formula & space group & method & remark & result \\
\hline
hexagonal Ta$_3$C$_2$N & P6$_3$/mmc & r2SCAN & - & unit cell volume (Z = 2) 131.9 Å³; volume per atom 10.99 Å³ \\
monoclinic CaPbC$_4$N$_4$S$_4$ & C2 & PET-OMAD-S (machine-learned potential) & - & unit cell volume (28 atoms) 492.5 Å³ \\
monoclinic Cu₂ZnB₂S₅ & C2 & r2SCAN & - & cell volume 301.6 Å³; number of formula units Z 2 \\
orthorhombic MnFePt$_2$ & Pmmm & MACE-MPA-0 (machine-learned potential) & not the ground state & volume of the conventional unit cell (4 atoms) 57.72 Å³; volume per atom 14.43 Å³ \\
monoclinic SnNbCl$_6$ & C2/m & r²SCAN+rVV10 & - & unit-cell volume (16 atoms) 432.0 Å³ \\
tetragonal Ag$_4$Cu$_3$ & I4/mmm & PET-OMat-S (machine-learned potential) & - & cell volume V (Z = 2) 213.3 Å³ \\
AgRuTaO6 & P312 & r2SCAN & - & unit-cell volume 110.1 Å³; number of atoms in the cell 9 \\
HfTaGeO6 & Imm2 & r2SCAN & - & volume of the unit cell 184.0 Å³; number of atoms in the cell 18 \\
NbSi6C7 & R3m & PBE & - & cell volume (hexagonal axes) 463.7 Å³; number of formula units Z 3 \\
tetragonal BaFeO$_3$ & I4/mmm & r2SCAN & - & volume of the unit cell 248.4 Å³; number of atoms in the cell 20; volume per atom 12.42 Å³ \\
monoclinic Y$_3$GaSc$_6$N$_{10}$ & Pm & PBEsol & - & cell volume 241.4 Å³; number of atoms in the cell 20 \\
orthorhombic strontium zirconium oxide (SrZrO$_3$) & Imma & r2SCAN & - & unit cell volume 279.3 Å³; number of formula units Z 4 \\
Ga2SiSe & I-42d & r2SCAN & - & unit-cell volume (16 atoms) 370.2 Å³; volume per atom 23.14 Å³ \\
monoclinic AgPbAlTe$_3$ & Cm & PET-OMat-S+D3(BJ) (machine-learned potential) & - & cell volume (Z = 2) 404.0 Å³ \\
InAl2BSb4 & P3m1 & MACE-MPA-0 (machine-learned potential) & - & cell volume 228.0 Å³; number of atoms in the cell 8; volume per atom 28.50 Å³ \\
Nb6Mo5W & Imm2 & PBEsol & - & unit-cell volume 390.9 Å³; number of formula units Z 2 \\
orthorhombic TlBiO$_2$(NO$_3$)$_2$ & I2$_1$2$_1$2$_1$ & r²SCAN+rVV10 & - & unit cell volume (48 atoms) 568.3 Å³ \\
cubic potassium hexachlorostannate(IV) (K$_2$SnCl$_6$) & Fm-3m & PW91 & - & cell volume V 1071 Å³; number of formula units Z 4 \\
Mg2Be3F10 & Pmm2 & PBE & - & unit cell volume (15 atoms) 361.5 Å³ \\
CaICl & P213 & r2SCAN & - & unit cell volume (12 atoms) 382.6 Å³; volume per atom 31.88 Å³ \\
3R-Ta2CS2 & R-3m & r²SCAN+rVV10 & - & volume of the conventional unit cell (hexagonal axes) 239.2 Å³; number of atoms in the cell 15 \\
TiMoCu & P4/nmm & EAM (force field) & - & unit-cell volume (6 atoms) 91.03 Å³; volume per atom 15.17 Å³ \\
tetragonal TlHCl & I4/mmm & PET-MAD-S 1.6 (machine-learned potential) & - & volume of the conventional unit cell (Z = 4) 331.1 Å³ \\
trigonal magnesium tin nitride (MgSnN$_2$) & P3m1 & PW91 & - & cell volume (Z = 1) 59.36 Å³; volume per atom 14.84 Å³ \\